formula & space group & functional & remark & result \\
\hline
MoSSe & Cm, monoclinic & r2SCAN+D3(BJ) & - & unit cell volume 345.5 Å³; number of atoms in the cell 18 \\
HgCd4Te5 & I-4 & DFT (r2SCAN) & - & unit cell volume 706.3 Å³; number of atoms in the cell 20 \\
SrMn2O(PO4)2 & C2 & r2SCAN+U & - & unit cell volume 352.0 Å³; number of formula units Z 2 \\
Fe2O3 (ferric oxide) & Cm, monoclinic & r2SCAN+U & - & unit cell volume 443.2 Å³; number of formula units Z 8 \\
InGaSeTe & P3m1, trigonal & r2SCAN+D3(BJ)-ATM & - & unit cell volume (4 atoms) 120.7 Å³ \\
cubic perovskite cesium germanium chloride & - & r2SCAN+rVV10 & - & conventional cell volume 143.4 Å³; number of atoms in the cell 5 \\
SiO2 & P1 & non-SCC DFTB (tight binding) & - & unit cell volume 194.4 Å³; number of atoms in the cell 12 \\
Rh2AgZn3 & P4/mmm, tetragonal & hybrid DFT (HSE06) & - & unit cell volume 85.41 Å³; number of atoms in the cell 6; volume per atom 14.23 Å³ \\
K4Cu5O10 & Fmmm & DFT (r2SCAN) & - & conventional cell volume (Z = 4) 1182 Å³; volume per atom 15.55 Å³ \\
Sc3Fe2Si3 & Cmcm, orthorhombic & DFT-PBE & - & unit-cell volume 504.3 Å³; number of formula units Z 4 \\
Ge3Si7 & R3m, rhombohedral & GFN1-xTB (tight binding) & - & conventional cell volume (hexagonal axes) 679.5 Å³; number of formula units Z 3 \\
NiMnSb & I-4m2 & DFT (LDA) & not the ground state & volume of the conventional unit cell 95.17 Å³; number of atoms in the cell 6; volume per atom 15.86 Å³ \\
BaTiP2 & R-3m, rhombohedral & DFT (r2SCAN) & - & cell volume V (hexagonal axes) 273.4 Å³; number of formula units Z 3 \\
ScOs3B4 & Cmcm, orthorhombic & r2SCAN+rVV10 & - & unit cell volume (32 atoms) 339.5 Å³; volume per atom 10.61 Å³ \\
Hf2ON2 & P1, triclinic & hybrid DFT (HSE06) & - & cell volume 508.0 Å³; number of formula units Z 8 \\
Pb3SnSe4 & Cmmm, orthorhombic & DFT (r2SCAN) & - & unit cell volume 463.4 Å³; number of formula units Z 2; volume per atom 28.96 Å³ \\
In3GaN4 & Cm, monoclinic & DFT (r2SCAN) & - & unit cell volume 231.6 Å³; number of formula units Z 2; volume per atom 14.47 Å³ \\
Ca3V2O8 (calcium orthovanadate) & C2/c, monoclinic & hybrid DFT (HSE06) & - & volume of the unit cell (52 atoms) 660.9 Å³; volume per atom 12.71 Å³ \\
Sr2ZrGeO6 & P4/mbm & DFT (r2SCAN) & - & cell volume V (Z = 2) 249.2 Å³; volume per atom 12.46 Å³ \\
Cd7HgS7Se & R3m, rhombohedral & PET-OMAD-S (machine-learned potential) & - & unit cell volume (hexagonal axes, 48 atoms) 1210 Å³ \\
NbCrN2 & P3m1, trigonal & PET-OMat-S (machine-learned potential) & - & unit cell volume 48.15 Å³; number of formula units Z 1; volume per atom 12.04 Å³ \\
Al7As3P4 & R3m & SevenNet-l3i5 (machine-learned potential) & - & volume of the conventional unit cell (hexagonal axes, 42 atoms) 919.2 Å³ \\
ThCo2H2 & P6/mmm, hexagonal & PET-OMat-S (machine-learned potential) & - & conventional cell volume 56.61 Å³; number of formula units Z 1 \\
KCu2VSe4 & Ama2, orthorhombic & r2SCANh & - & conventional cell volume (32 atoms) 796.5 Å³ \\